{"formula": "RbDyCdBr6", "sg": "P-31c", "xc": "r2SCAN+rVV10", "electron mass (in the ab plane) [m_e]": 0.63, "electron mass (along c) [m_e]": 5.0}
{"formula": "AgBi6O4(PO4)4", "sg": "P-1", "xc": "r2SCAN meta-GGA", "electron mass (at 11° from a) [m_e]": 6.3, "electron mass (at 11° from c) [m_e]": 15}
{"formula": "Gd2W3O12", "sg": "Pbcn", "xc": "r2SCAN meta-GGA", "electron mass (along c) [m_e]": 1.8, "electron mass (along b) [m_e]": 2.1, "electron mass (along a) [m_e]": 6.9}
{"formula": "Zn5TeSe4", "sg": "I-4m2", "xc": "r2SCAN meta-GGA", "electron mass (in the ab plane) [m_e]": 0.13, "electron mass (along c) [m_e]": 0.13}
{"formula": "MgNi2IrO6", "sg": "R3", "xc": "r2SCAN+U", "electron mass (in the ab plane) [m_e]": 0.96, "electron mass (along c) [m_e]": 3.4}
{"formula": "Ra2CuV2F12", "sg": "P1", "xc": "r2SCAN+U", "electron mass (along a) [m_e]": 41}
{"formula": "CaGaAlSe4", "sg": "P4/nbm", "xc": "r2SCAN+rVV10", "electron mass (in the ab plane) [m_e]": 0.42, "electron mass (along c) [m_e]": 0.31}
{"formula": "RbErBeF6", "sg": "P21/m", "xc": "r2SCAN meta-GGA", "electron mass (along [101]) [m_e]": 0.57, "electron mass (along b) [m_e]": 0.58, "electron mass (at 6° from [10−1]) [m_e]": 0.63}
{"formula": "VO2", "sg": "Pbca", "xc": "r2SCAN+U", "electron mass (along c) [m_e]": 0.71, "electron mass (along b) [m_e]": 0.93, "electron mass (along a) [m_e]": 3.9}
{"formula": "Cs5(AsO4)F2", "sg": "Amm2", "xc": "r2SCAN+rVV10", "electron mass (along c) [m_e]": 0.51, "electron mass (along b) [m_e]": 0.54, "electron mass (along a) [m_e]": 0.55}
{"formula": "BaIn2As2", "sg": "P2/m", "xc": "r2SCAN+rVV10", "electron mass (at 6° from c) [m_e]": 0.28, "electron mass (across that direction) [m_e]": 0.10}
{"formula": "C14H15Cl2N3Zn", "sg": "P-1", "xc": "r2SCAN+rVV10", "electron mass (at 21° from the normal to the bc plane) [m_e]": 3.1, "electron mass (at 21° from b) [m_e]": 14}
{"formula": "K4SI2", "sg": "I4/mmm", "xc": "r2SCAN+rVV10", "electron mass (in the ab plane) [m_e]": 0.39, "electron mass (along c) [m_e]": 0.46}
{"formula": "C10H18CuN6S2", "sg": "P-1", "xc": "r2SCAN+rVV10", "electron mass (at 9° from b) [m_e]": 11}
{"formula": "C8H15ClN2O", "sg": "P-1", "xc": "r2SCAN+rVV10", "electron mass (at 4° from [111]) [m_e]": 4.2, "electron mass (at 17° from [10−1]) [m_e]": 5.7, "electron mass (at 15° from [1−10]) [m_e]": 17}
{"formula": "AcPdBr", "sg": "P-3m1", "xc": "r2SCAN+rVV10", "electron mass (in the ab plane) [m_e]": 2.2, "electron mass (along c) [m_e]": 8.2}